First-principles data

Q: What does DFT-r2SCAN give for YCuF$_5$ [C2/c] (300 K)?
A: The κ$_L$ ∥ a (within one 100 nm grain) is 3.3 W/(m·K), the lattice contribution to the thermal conductivity along b within one grain of size 100 nm is 1.5 W/(m·K) and the single-grain lattice thermal conductivity κ$_l$ (c axis, 100 nm grain) is 2.7 W/(m·K).

Task: estimate the DFT-r2SCAN result for Sr10(PO4)6S [P-3] (at 300 K).
Answer: κ$_L$ ∥ a (within one 100 nm grain) 0.83 W/(m·K), lattice contribution to the thermal conductivity along b within one grain of size 100 nm 0.83 W/(m·K) and single-grain lattice thermal conductivity κ$_l$ (c axis, 100 nm grain) 1.1 W/(m·K)

Task: estimate the DFT-r2SCAN result for CaLuO(BO$_3$) [Pnma] (300 K).
Answer: κ$_L$ ∥ a (within one 100 nm grain) 1.4 W/(m·K), lattice contribution to the thermal conductivity along b within one grain of size 100 nm 3.4 W/(m·K) and single-grain lattice thermal conductivity κ$_l$ (c axis, 100 nm grain) 1.7 W/(m·K)

Task: estimate the r²SCAN+U result for Sr$_2$Mn$_2$O$_5$ [Pbam] (300 K).
Answer: κ$_L$ ∥ a (within one 100 nm grain) 3.5 W/(m·K), lattice contribution to the thermal conductivity along b within one grain of size 100 nm 3.0 W/(m·K) and single-grain lattice thermal conductivity κ$_l$ (c axis, 100 nm grain) 5.1 W/(m·K)